F2 H4 K3 Sc1 (#2) by PET-MAD-S 1.6 (machine-learned potential) (remark: doubtful: the cell and its end members may not have kept one structure) → energy of mixing from K3ScF6 and K3ScH6 in the C2/m structure -9.759 meV/atom